Calculated properties

formula & space group & theory & result \\
\hline
SrCa$_3$Ni & #2 & r²SCAN+rVV10 & nearest neighbours (Ni–Ni) 2.35 Å; nearest neighbours (Ca–Ni) 2.84 Å; nearest neighbours (Sr–Ni) 2.97 Å \\
CsFeVSe$_3$ & #11 & r2SCAN & nearest neighbours (Fe–Se) 2.38 Å; nearest neighbours (V–Se) 2.57 Å; nearest neighbours (Cs–Se) 3.52 Å \\